formula; symmetry; theory; result; experiment
Ca₅Si₂N₆; C2/m; r²SCAN; "shear modulus 52 GPa; Young's modulus 134 GPa"; -
Ta₂Sb₃S₄; P1̄; r²SCAN+D4; "shear modulus 21 GPa; Young's modulus 52 GPa"; -
Cs₂CrO₄ (cesium chromate); Pnma; r²SCAN; "shear modulus 12.0 GPa; Young's modulus 31.1 GPa; Poisson ratio 0.30; density 4.25 g/cm³; hydrostatic bulk modulus 25.4 GPa; universal anisotropy index 0.02"; density = 4.237 g/cm³ (orthorhombic, 298 K)
CrSCl (chromium sulfide chloride); I4₁/a; r²SCAN+rVV10; "shear modulus 32 GPa; Young's modulus 78 GPa"; -
tetragonal thallium indium ditelluride; -; r²SCAN+rVV10; "shear modulus 16 GPa; Young's modulus 40 GPa"; -
LiK₇Si₈; Pa3̄; r²SCAN; "shear modulus 10.1 GPa; Young's modulus 25.8 GPa; Poisson ratio 0.28; density 1.72 g/cm³; hydrostatic bulk modulus 19.3 GPa; universal anisotropy index 0.03"; -
Au₂Pt₇Ba₃; R3̄m; r²SCAN; "shear modulus 44.4 GPa; Young's modulus 119 GPa; Poisson ratio 0.34; density 14.4 g/cm³; hydrostatic bulk modulus 124 GPa; universal anisotropy index 0.14"; -
NiCoGe; Pnma; r²SCAN; "shear modulus 65 GPa; Young's modulus 174 GPa"; -
Cu₇Si; Fm3̄m; r²SCAN+rVV10; "shear modulus 58 GPa; Young's modulus 157 GPa"; -
Pt₅Sc₃; Cmmm; r²SCAN; "shear modulus 43.5 GPa; Young's modulus 120 GPa; Poisson ratio 0.38; density 13.8 g/cm³; hydrostatic bulk modulus 169 GPa; universal anisotropy index 1.8"; -
MoSb₂O₁₄S₂; R3̄; r²SCAN+rVV10; "shear modulus 47 GPa; Young's modulus 107 GPa"; -
VTa₅C₃; P31m; r²SCAN; "shear modulus 143 GPa; Young's modulus 363 GPa"; -